Computed values

- cesium lutetium tungsten oxide (CsLuW₂O₈) [No. 13]: DFT (r2SCAN) constant-volume heat capacity (Cv, 50 K) 59 J/(mol K), constant-volume heat capacity (Cv, 100 K) 116 J/(mol K), constant-volume heat capacity (Cv, 200 K) 187 J/(mol K), constant-volume heat capacity (Cv, 298 K) 227 J/(mol K), constant-volume heat capacity (Cv, 600 K) 274 J/(mol K), constant-volume heat capacity (Cv, 1000 K) 289 J/(mol K)
- magnesium tantalum nitride (Mg₂TaN₃) [No. 15]: DFT (r2SCAN) constant-volume heat capacity (Cv, 50 K) 10.2 J/(mol K), constant-volume heat capacity (Cv, 100 K) 34.2 J/(mol K), constant-volume heat capacity (Cv, 200 K) 80.4 J/(mol K), constant-volume heat capacity (Cv, 298 K) 107.4 J/(mol K), constant-volume heat capacity (Cv, 600 K) 136.2 J/(mol K), constant-volume heat capacity (Cv, 1000 K) 144.6 J/(mol K)
- Mg3Hf2ZrN6 [C2/m]: DFT (r2SCAN) constant-volume heat capacity (Cv, 50 K) 25 J/(mol K), constant-volume heat capacity (Cv, 100 K) 80 J/(mol K), constant-volume heat capacity (Cv, 200 K) 176 J/(mol K), constant-volume heat capacity (Cv, 298 K) 227 J/(mol K), constant-volume heat capacity (Cv, 600 K) 277 J/(mol K), constant-volume heat capacity (Cv, 1000 K) 292 J/(mol K)
- titanium iridium silicide (TiIrSi) [No. 62]: DFT (r2SCAN) constant-volume heat capacity (Cv, 50 K) 14.7 J/(mol K), constant-volume heat capacity (Cv, 100 K) 36.3 J/(mol K), constant-volume heat capacity (Cv, 200 K) 58.2 J/(mol K), constant-volume heat capacity (Cv, 298 K) 66.0 J/(mol K), constant-volume heat capacity (Cv, 600 K) 72.3 J/(mol K), constant-volume heat capacity (Cv, 1000 K) 73.8 J/(mol K)
- NiBiSbO₆ [No. 102]: r2SCAN+U constant-volume heat capacity (Cv, 50 K) 22.5 J/(mol K), constant-volume heat capacity (Cv, 100 K) 68.4 J/(mol K), constant-volume heat capacity (Cv, 200 K) 133.2 J/(mol K), constant-volume heat capacity (Cv, 298 K) 170.1 J/(mol K), constant-volume heat capacity (Cv, 600 K) 207.9 J/(mol K), constant-volume heat capacity (Cv, 1000 K) 217.8 J/(mol K)
- barium indium arsenide (Ba₃In₂As₄) [No. 12]: r2SCAN+rVV10 constant-volume heat capacity (Cv, 50 K) 112.5 J/(mol K), constant-volume heat capacity (Cv, 100 K) 180.0 J/(mol K), constant-volume heat capacity (Cv, 200 K) 211.5 J/(mol K), constant-volume heat capacity (Cv, 298 K) 218.7 J/(mol K), constant-volume heat capacity (Cv, 600 K) 223.2 J/(mol K), constant-volume heat capacity (Cv, 1000 K) 224.1 J/(mol K)
- CuC₁₀N₄H₄S₄Cl₂ [No. 2]: r2SCAN+rVV10 constant-volume heat capacity (Cv, 50 K) 78 J/(mol K), constant-volume heat capacity (Cv, 100 K) 150 J/(mol K), constant-volume heat capacity (Cv, 200 K) 248 J/(mol K), constant-volume heat capacity (Cv, 298 K) 320 J/(mol K), constant-volume heat capacity (Cv, 600 K) 462 J/(mol K), constant-volume heat capacity (Cv, 1000 K) 540 J/(mol K)
- WSeS [P-6m2]: r2SCAN+rVV10 constant-volume heat capacity (Cv, 50 K) 12.6 J/(mol K), constant-volume heat capacity (Cv, 100 K) 34.2 J/(mol K), constant-volume heat capacity (Cv, 200 K) 57.9 J/(mol K), constant-volume heat capacity (Cv, 298 K) 66.3 J/(mol K), constant-volume heat capacity (Cv, 600 K) 72.6 J/(mol K), constant-volume heat capacity (Cv, 1000 K) 74.1 J/(mol K)
- potassium lutetium diphosphate (KLuP2O7) [No. 14]: DFT (r2SCAN) constant-volume heat capacity (Cv, 50 K) 47 J/(mol K), constant-volume heat capacity (Cv, 100 K) 94 J/(mol K), constant-volume heat capacity (Cv, 200 K) 150 J/(mol K), constant-volume heat capacity (Cv, 298 K) 185 J/(mol K), constant-volume heat capacity (Cv, 600 K) 239 J/(mol K), constant-volume heat capacity (Cv, 1000 K) 260 J/(mol K)
- monoclinic ErLiO₂: DFT (r2SCAN) constant-volume heat capacity (Cv, 50 K) 12.0 J/(mol K), constant-volume heat capacity (Cv, 100 K) 31.6 J/(mol K), constant-volume heat capacity (Cv, 200 K) 62.8 J/(mol K), constant-volume heat capacity (Cv, 298 K) 78.8 J/(mol K), constant-volume heat capacity (Cv, 600 K) 93.6 J/(mol K), constant-volume heat capacity (Cv, 1000 K) 97.6 J/(mol K)
- copper manganese gallium selenide (CuMnGaSe₃) [No. 8]: DFT (r2SCAN) constant-volume heat capacity (Cv, 50 K) 52.2 J/(mol K), constant-volume heat capacity (Cv, 100 K) 100.2 J/(mol K), constant-volume heat capacity (Cv, 200 K) 133.2 J/(mol K), constant-volume heat capacity (Cv, 298 K) 141.6 J/(mol K), constant-volume heat capacity (Cv, 600 K) 147.6 J/(mol K), constant-volume heat capacity (Cv, 1000 K) 148.8 J/(mol K)
- LiSmEu2O4 [Pnma]: DFT (r2SCAN) constant-volume heat capacity (Cv, 50 K) 39.2 J/(mol K), constant-volume heat capacity (Cv, 100 K) 85.6 J/(mol K), constant-volume heat capacity (Cv, 200 K) 144.0 J/(mol K), constant-volume heat capacity (Cv, 298 K) 168.8 J/(mol K), constant-volume heat capacity (Cv, 600 K) 190.4 J/(mol K), constant-volume heat capacity (Cv, 1000 K) 196.0 J/(mol K)